When CdZn7S5Se3 [P3m1] is calculated with DFT-r2SCAN, the computed direct gap Eg,dir is 1.803 eV.